wurtzite ZnTe (P6_3mc, no. 186) was studied in bond-order (force field), where its conventional cell volume (Z = 2) equals 109.6 Å³ and its volume per atom equals 27.41 Å³.
Within r2SCAN meta-GGA, hexagonal Rh12Ca2Ge7 (P-6, no. 174) is found to have a volume of the conventional unit cell of 327.6 Å³ and a number of formula units Z of 1.
monoclinic ordered WTe0.75S1.25 (Pm, no. 6) was studied in rVV10, where its conventional cell volume equals 265.5 Å³, its number of atoms in the cell equals 12 and its volume per atom equals 22.13 Å³.
monoclinic Sc2La8Sb2SeS3 (C2/m, no. 12) was studied in DFT (PBEsol), where its unit cell volume equals 909.7 Å³ and its number of formula units Z equals 2.
cubic Ar2SrMoF6 (Fm-3m, no. 225) was studied in r2SCAN+U, where its unit cell volume equals 697.2 Å³ and its number of formula units Z equals 4.
MgGeO3 (Pbca) was studied in HSE06 hybrid DFT, where its cell volume V (Z = 16) equals 906.3 Å³.
Within Stillinger-Weber (force field), rhombohedral Hg5STe4 (R3m, no. 160) is found to have a unit cell volume (hexagonal axes) of 952.4 Å³ and a number of formula units Z of 3.
Within r2SCAN+rVV10, monoclinic Ga2SrGe2O8 (P2_1/c, no. 14) is found to have a cell volume (Z = 4) of 755.6 Å³.
trigonal Sn3Ca9O (P-3m1, no. 164) was studied in r2SCAN meta-GGA, where its cell volume equals 362.4 Å³ and its number of atoms in the cell equals 13.
monoclinic OsSbS (P2_1/c, no. 14) was studied in optB88-vdW, where its cell volume V (12 atoms) equals 232.5 Å³.
chalcopyrite InAgTe2 was studied in r2SCAN+rVV10, where its unit cell volume equals 536.3 Å³ and its number of atoms in the cell equals 16.
hexagonal ZrHfCSb (P6_3mc, no. 186) was studied in HSE06 hybrid DFT, where its volume of the conventional unit cell (Z = 2) equals 140.2 Å³ and its volume per atom equals 17.52 Å³.
Within r2SCAN+rVV10, Mo2Sn2Se5S3 (Pm) is found to have a unit cell volume of 274.3 Å³ and a number of formula units Z of 1.
Within r2SCAN meta-GGA, monoclinic YLaRb2O4 (P2/m, no. 10) is found to have a cell volume (8 atoms) of 147.3 Å³.
cubic Ru4Cr3V (Im-3m, no. 229) was studied in DFT (PBEsol), where its unit cell volume equals 206.0 Å³ and its number of formula units Z equals 2.
Within PET-OMAD-S (machine-learned potential), MgCdSe2 (P3m1) is found to have a cell volume V (8 atoms) of 217.4 Å³ and a volume per atom of 27.17 Å³.